DFT results

compound  space group  functional  remark  result
MgZn3  P6_3/mmc  MACE-MPA-0 (machine-learned potential)  -  cell volume V 128.8 Å³; number of atoms in the cell 8; volume per atom 16.10 Å³
CrB-type YGe  -  HSE06 hybrid DFT  -  unit-cell volume (Z = 4) 181.1 Å³
Fe2CoNi9  P4/mmm  EAM (force field)  -  volume of the unit cell 132.5 Å³; number of formula units Z 1
SnGeSe2  Cm  CHGNet 0.3.0 (machine-learned potential)  -  unit-cell volume 210.1 Å³; number of formula units Z 2
FeTiBr4  P2/m  r2SCAN+U  -  volume of the unit cell 167.8 Å³; number of formula units Z 1
ZrTa2  I4/mmm  EAM (force field)  -  unit cell volume 116.3 Å³; number of atoms in the cell 6
Bi8Te5Se  P2/m  GFN1-xTB (tight binding)  -  unit-cell volume 429.4 Å³; number of formula units Z 1
BaAg2S2  P-3m1  SevenNet-0 (machine-learned potential)  -  cell volume V (Z = 1) 123.5 Å³; volume per atom 24.69 Å³
In2AlSb2As  P3m1  DFT-LDA  -  unit-cell volume (Z = 2) 355.9 Å³
OsSi2P4  Cmc21  r2SCAN meta-GGA  -  cell volume V (Z = 4) 460.6 Å³
UNi2In  Fm-3m  r2SCAN meta-GGA  -  volume of the unit cell (16 atoms) 264.9 Å³
TiMoGe  P3m1  TPSS  -  cell volume V (3 atoms) 49.23 Å³
CuSCO3F3  R-3  HSE06+D3(BJ)  -  unit cell volume (hexagonal axes, 54 atoms) 692.3 Å³; volume per atom 12.82 Å³
PbFBr  P4/nmm  r2SCAN meta-GGA  doubtful  unit cell volume (Z = 2) 134.7 Å³; volume per atom 22.45 Å³
Ru3Rh  Pm-3m  SCAN  -  cell volume 52.91 Å³; number of formula units Z 1
Hf4FeCu3  P4/mmm  DFT (PBEsol)  -  cell volume V 128.1 Å³; number of formula units Z 1